Calculated properties

formula	space group	case	theory	remark	result
Mg2AlVO6	R3	-	r²SCAN	-	highest linear electro-optical (Pockels) coefficient 14.7 pm/V; largest EO figure of merit n³r 159 pm/V; highest n³r normalized by the relative permittivity in the field direction 7.17 pm/V
Sb4SSe5	C2/m	-	PET-MAD-S 1.6 (machine-learned potential)	-	E_form -0.21 eV per atom
Cs3TeO4H	P-43m	-	r²SCAN	-	E_form -1.24 eV per atom
Mg2CdZnSe4	I-42m	self-trapped hole	r2SCAN+rVV10	no self-trapped carrier was found	energy gain upon self-trapping 0.00 eV